Computed values

- α-quartz silicon dioxide, interstitial Zn diffusion, charge state +2: RPA+ on HSE06's orbitals (remark: this method missed its lab check) barrier height for migration in the [0 0 1] direction 0.12 eV
- germanium (Ge), interstitial Br diffusion, charge state +1: DFT-HSE06 (remark: not checked against measurements) ΔEm for three-dimensional migration 1.79 eV
- rutile titania (P4₂/mnm, tetragonal), V_Ti-mediated In_Ti diffusion, charge state -5: DFT-r2SCAN (remark: The guest and the vacancy have formal charges of one sign, so they may repel, and be kept together only by the definition) ΔEm for 3D migration 1.76 eV, max. ETS over solute jumps 1.76 eV
- GeO2 (P42/mnm), F migration by the vacancy mechanism, rutile, on O's site, paired with a vacancy of O, charge +3: DFT-HSE06 (remark: The guest and the vacancy have formal charges of one sign, so they may repel, and be kept together only by the definition) ΔEm ([0 0 1] direction) 1.71 eV, max. ETS over solute jumps 1.63 eV